defect chalcopyrite In2ZnSe4 by r²SCAN+rVV10 -> highest lattice vibrational frequency 239 cm^-1, frequency of the highest longitudinal optical (LO) mode at the Γ point 239 cm^-1, DOS-weighted average phonon frequency ωav 141 cm^-1, Debye temperature θD from the average phonon frequency 270 K, max. phononic bandgap width 21 cm^-1, E_ZPE 26.2 meV atom⁻¹
Ga4BeRh5 (P4/mmm) by r2SCAN -> 4d orbital population per Rh atom (occupied states) 8.4, centre of gravity of the occupied Rh 4d states with respect to the Fermi energy -3.08 eV, 4s orbital population per Ga atom (occupied states) 0.9, centre of gravity of the occupied Ga 4s states with respect to the Fermi energy -8.26 eV, 4p orbital population per Ga atom (occupied states) 2.0, centre of gravity of the occupied Ga 4p states with respect to the Fermi energy -4.87 eV
Sn2Pb3Se5(11-20) surface (R-3m), film thickness 6.4 Å by HSE12 -> theoretical direct gap Eg,dir 0.346 eV
ordered Zr2PSe1.5S0.5 (Pm) by HSE03+SOC -> theoretical band gap Eg 0.00 eV
Pd3Ca2Ge4Si (P-4m2) by r2SCAN -> average Bader charge of Ca 1.42 e, average Bader charge of Pd -0.78 e, average Bader charge of Ge -0.12 e, average Bader charge of Si -0.01 e
FeMg2Y2 (I4/mmm) by r²SCAN + SOC -> orbital moment of Fe for c-axis magnetisation 0.038 Bohr magnetons, orbital magnetic moment of yttrium with spins along the a axis -0.002 Bohr magnetons, orbital magnetic moment of iron with spins along the a axis 0.058 Bohr magnetons
ordered Ba0.4Ca0.6O (P-3m1) by r2SCAN -> volume per atom 16.3 Å³/atom
BaTi4O9 (Pmmn), Al on Ti's site, site 4e at 0.25 0.54 0.69 by r²SCAN with HSE06 band edges (remark: further charges may be stable) -> ε(-/2+) − Ev 1.25 eV, Ec − ε(-/2+) 3.18 eV
SnZn2Ir4Hf (P4/mmm) by r2SCAN -> shear modulus μ 74.8 GPa, Young's modulus 202 GPa, negative ratio of transverse to axial strain 0.35, mass per unit volume 16.2 g/cm3, bulk modulus (K) 225 GPa, universal elastic anisotropy (AU) 2.1
Li8Mn3Si4O15 (Cm) by r²SCAN+U -> magnetization allowing for noncollinear spins 0.00 T, energy of the FM state above the lowest magnetic order (collinear or noncollinear) 195 meV per magnetic atom
Bi3TeBr7 (P3m1) by r²SCAN+rVV10 -> effective mass of holes in the a–b plane 2.5 m_0, hole effective mass along the c axis 4.2 m_0
NpCdErO6 (P4_2nm) by r2SCAN -> valence-band separation Ev1 − Ev2 0.00 eV
TiAl3-type Pt3V by r2SCAN -> theoretical band gap Eg 0.00 eV
BaRbAsSe4 (P2_1/m) by r²SCAN+rVV10 -> n-type DOS effective mass 1.0 m_0, effective density of states in the conduction band at 300 K 2.5e+19 per cm³, energy distance from the lowest conduction band to the next 0.38 eV, hole mass 0.77 m_0, effective hole mass for density of states calculations 2.0 m_0, NV (300 K) 7.3e+19 per cm³
Al3PtNb2 (P6_3/mmc) by r²SCAN+rVV10 -> bulk elastic modulus 183 GPa
beta-Ag2CdI4 (I-42m) by GFN1-xTB (tight binding) -> volume per atom 37.8 Å³/atom
TiAg2F6 (P-31m), hole carriers by HSE06 + SOC (remark: The holes are so heavy that they may hop rather than move in bands, which the calculation assumes) -> thermopower at 900 K for a doping level of 1e+18 cm⁻³ 918 uV/K, thermopower at 900 K for a doping level of 1e+19 cm⁻³ 720 uV/K, thermopower at 900 K for a doping level of 1e+20 cm⁻³ 522 uV/K, thermopower at 900 K for a doping level of 1e+21 cm⁻³ 322 uV/K
Pt6Co7 (R-3m) by r2SCAN -> free-carrier plasma frequency 4.55 eV, rms Fermi velocity ⟨v_F²⟩^(1/2) 3.76 ×10⁵ m/s, figure of merit ρ0λ 12.1 ×10⁻¹⁶ Ω m², smallest intraband plasma frequency 3.87 eV, highest plasma frequency ωp in any direction 4.85 eV, ρ0λ along the best axis 10.9 ×10⁻¹⁶ Ω m²
MgZnAl4 (Cmc21) by r2SCAN (remark: metallic, and in good metals electrons carry most of the heat) -> bulk modulus divided by modulus of rigidity 2.59, longitudinal wave speed cL 5.96 km s⁻¹, transverse elastic wave velocity vt 3.01 km s⁻¹, mean acoustic wave velocity 3.37 km s⁻¹, characteristic Debye temperature Θ 394 K, glass limit of κ_lat 1.0 W/m·K
CoW4Ti9 (P6_3/mmc) by r2SCAN -> lightness in the CIE L*a*b* color space 80, colour parameter a* -1, CIE 1976 b* coordinate 2, C* 3
Fe2La2Si2C(0 0 1) surface (C2/m), terminated by La over Si by r2SCAN -> γ_surf 0.85 J/m^2
Ir4ZrSc3 (R-3m) by r2SCAN -> volume per atom 17.0 Å³/atom
GeSi12C (R3m), +1% (0001) biaxial strain by MACE-MPA-0 (machine-learned potential) -> energy difference ΔE with respect to the unstrained lattice 2.244 meV atom⁻¹, average in-plane stress (tensile positive) 1.847 GPa
ordered Hg0.5Cd0.5Se (P-4m2), at a temperature of 300 K by r²SCAN+rVV10 -> a-axis phonon thermal conductivity κph 0.80 W/m·K, lattice thermal conductivity along [010] 0.80 W/m·K, LTC along the c-axis 0.56 W/m·K
NaCl-type PuTe(1 1 0) surface, film thickness 4.3 Å by LDA -> theoretical band gap Eg 0.00 eV
NiMgLa4 (F-43m) by r2SCAN -> free-carrier plasma frequency 1.41 eV, rms Fermi velocity ⟨v_F²⟩^(1/2) 1.58 ×10⁵ m/s, figure of merit ρ0λ 42.9 ×10⁻¹⁶ Ω m²
Pt2BaGe2 (I4/mmm) by r2SCAN -> Fermi-level DOS including spin-orbit effects 0.42 per eV per atom
Sc4PSe3 (I4/mmm) by r2SCAN -> reflectance at a wavelength of 450 nm 21 %, reflectance at a wavelength of 550 nm 12 %, reflectance at a wavelength of 633 nm 25 %, reflectance at a wavelength of 650 nm 30 %
Nb2MoCrN4 (P-6m2) by RPA@r²SCAN -> enthalpy of formation -0.71 eV atom⁻¹
Ra2AmB2O6 (C2/m) by r2SCAN -> 2p orbital population per O atom (occupied states) 4.9, centre of gravity of the occupied O 2p states with respect to the Fermi energy -6.15 eV
Hg6Ac(0 0 1) surface (P4/mmm) by r2SCAN -> workfunction 3.58 eV
WMg3O6 (R-3), point defect W_i by r²SCAN with HSE06 band edges (remark: further charges may be stable) -> no. of unpaired e⁻ (charge +6) 0.00, no. of unpaired e⁻ (charge +4) 0.00, no. of unpaired e⁻ (charge +2) 2, no. of unpaired e⁻ (charge +1) 3, no. of unpaired e⁻ (charge 0) 0.00